First-principles data

r2SCAN+rVV10 gives NpAu2K2Se4 (C2/m) an electron band mass of 5.80 m0.
DFT (r2SCAN) gives Mg2Cd2SeS3 (Pmm2) an electron band mass of 0.29 m0.
DFT (r2SCAN) gives Ir2VTaGe2 (Pm) an electron band mass of 0.48 m0.
r2SCAN+rVV10 gives C11H8Br2 (P-1) an electron band mass of 1.60 m0.
r2SCAN+rVV10 gives UPbNa2Te4 (P2/m) an electron band mass of 7.30 m0.
SCAN+rVV10 gives ordered MgS0.125Se0.875 (P3m1) an electron band mass of 0.22 m0.
DFT-PBEsol predicts that BaAsO3 (R3m) has an electron band mass of 0.45 m0.